Computed values

Formula & Space group & Case & Theory & Result & experiment \\
\hline
CS$_{2}$ & #136 & pressurized to 2 GPa & r2SCAN+rVV10 & lattice constant a 4.871 Å; c-axis length 5.568 Å; crystal density 1.914 g/cm³; average nearest-neighbor distance 1.549 Å; minimum first-shell distance around C 1.549 Å; maximum first-shell C–neighbour separation r$_{max}$ 1.549 Å & CS2 (Cmce) at ambient pressure: density = 1.554 g/cm³ \\
O$_{6}$SnSrZr$_{2}$ & #146 & pressurized to 8 GPa & HSE06 hybrid DFT & lattice constant a 5.669 Å; c-axis length 14.59 Å; crystal density 5.947 g/cm³; average nearest-neighbor distance 2.103 Å; minimum first-shell distance around Sn 2.280 Å; maximum first-shell Sn–neighbour separation r$_{max}$ 2.280 Å & - \\